## titanium niobium carbide (Ti3NbC4) in P-43m
LDA results
volume of the conventional unit cell: 102.4 Å³
number of formula units Z: 1

## lanthanum yttrium scandium antimonide (LaY3Sc4Sb4) in I4mm
r²SCAN results
cell volume: 635.0 Å³
number of formula units Z: 2